Calculations on SeOCl2 in Pca21 with HSE06+BSE yield a binding energy of the lowest direct exciton of 2.097 eV and an energy of the lowest bright exciton of 3.302 eV.

With r²SCAN+U, we obtain for MnTiO3 (manganese(II) titanate) in R-3c a mean electron mass of 1.20 electron masses.